Simulation summary

Crystal & Space group & Theory & Result \\
\hline
La$_{5}$Ga$_{2}$Sn$_{2}$ & #64 & r2SCAN & resistivity times mean free path along worst axis 87.5 ×10⁻¹⁶ Ω m² \\
Pt$_{2}$AuIn & #47 & r2SCAN & resistivity times mean free path along worst axis 20.0 ×10⁻¹⁶ Ω m² \\
ZrPdP & #189 & r2SCAN & resistivity times mean free path along worst axis 19.1 ×10⁻¹⁶ Ω m² \\
Mg$_{6}$ZnIn$_{5}$ & #10 & r2SCAN & resistivity times mean free path along worst axis 11.5 ×10⁻¹⁶ Ω m² \\
BaAu$_{6}$Sn$_{8}$ & #148 & r2SCAN & resistivity times mean free path along worst axis 23.8 ×10⁻¹⁶ Ω m² \\
Pt$_{3}$RhTe$_{8}$ & #12 & r²SCAN+rVV10 & resistivity times mean free path along worst axis 47.4 ×10⁻¹⁶ Ω m² \\
Pt$_{3}$Cu$_{2}$Zn$_{4}$ & #12 & r2SCAN & resistivity times mean free path along worst axis 14.1 ×10⁻¹⁶ Ω m² \\
Ru$_{5}$Rh & #38 & r2SCAN & resistivity times mean free path along worst axis 9.73 ×10⁻¹⁶ Ω m² \\
AgAl$_{7}$ & #2 & r2SCAN & resistivity times mean free path along worst axis 7.95 ×10⁻¹⁶ Ω m² \\
Zr$_{2}$Al & #63 & r2SCAN & resistivity times mean free path along worst axis 20.3 ×10⁻¹⁶ Ω m² \\
La3AuTe2 & C2/m, no. 12 & r²SCAN+rVV10 & resistivity times mean free path along worst axis 54.4 ×10⁻¹⁶ Ω m² \\
HfZrBiAs & P-6m2 & r2SCAN & resistivity times mean free path along worst axis 56.9 ×10⁻¹⁶ Ω m² \\
Sc$_{3}$Ir$_{3}$Ge$_{2}$Si & #189 & r2SCAN & resistivity times mean free path along worst axis 90.1 ×10⁻¹⁶ Ω m² \\
Y$_{3}$RhPd$_{2}$ & #123 & r2SCAN & resistivity times mean free path along worst axis 12.1 ×10⁻¹⁶ Ω m² \\
BaPd$_{2}$Sb$_{2}$ & #139 & r²SCAN+rVV10 & resistivity times mean free path along worst axis 17.8 ×10⁻¹⁶ Ω m² \\
ZrSn & #62 & r2SCAN & resistivity times mean free path along worst axis 57.0 ×10⁻¹⁶ Ω m² \\
TlLa$_{5}$Te$_{4}$ & #87 & r²SCAN+rVV10 & resistivity times mean free path along worst axis 33.9 ×10⁻¹⁶ Ω m² \\
NbMoIrPt & #47 & r2SCAN & resistivity times mean free path along worst axis 9.13 ×10⁻¹⁶ Ω m² \\
BaMgTl & #129 & r2SCAN & resistivity times mean free path along worst axis 196 ×10⁻¹⁶ Ω m² \\
ScIr2Al & P4/mmm & r2SCAN & resistivity times mean free path along worst axis 160 ×10⁻¹⁶ Ω m² \\
Sc$_{2}$CrRu$_{5}$B$_{2}$ & #127 & r2SCAN & resistivity times mean free path along worst axis 25.3 ×10⁻¹⁶ Ω m² \\
Ca4InSnP2 & Amm2 & r²SCAN+rVV10 & resistivity times mean free path along worst axis 471 ×10⁻¹⁶ Ω m² \\
Li$_{5}$In$_{4}$ & #164 & r2SCAN & resistivity times mean free path along worst axis 25.1 ×10⁻¹⁶ Ω m² \\
SrRhAl$_{3}$ & #129 & r2SCAN & resistivity times mean free path along worst axis 36.3 ×10⁻¹⁶ Ω m² \\
Ba2LaTeO6 & C2/m & r2SCAN & resistivity times mean free path along worst axis 44.2 ×10⁻¹⁶ Ω m²; spin polarisation of current -4 % \\
Ba$_{2}$AgAu$_{6}$Sn & #12 & r2SCAN & resistivity times mean free path along worst axis 58.6 ×10⁻¹⁶ Ω m² \\
YCu$_{2}$Al & #194 & r2SCAN & resistivity times mean free path along worst axis 16.7 ×10⁻¹⁶ Ω m² \\
Ni$_{4}$Rh$_{2}$Pt$_{3}$ & #12 & r2SCAN & resistivity times mean free path along worst axis 10.1 ×10⁻¹⁶ Ω m²; spin polarisation of current 24 % \\
ordered Hf$_{0.25}$Zr$_{0.75}$Rh & #123 & r2SCAN & resistivity times mean free path along worst axis 8.25 ×10⁻¹⁶ Ω m² \\
Ti$_{2}$VPtC & #123 & r2SCAN & resistivity times mean free path along worst axis 23.2 ×10⁻¹⁶ Ω m² \\
Ir$_{3}$Ge$_{4}$ & #62 & r2SCAN & resistivity times mean free path along worst axis 110 ×10⁻¹⁶ Ω m² \\
CoPt4Be & P4/mmm & r2SCAN & resistivity times mean free path along worst axis 12.4 ×10⁻¹⁶ Ω m²; spin polarisation of current 25 % \\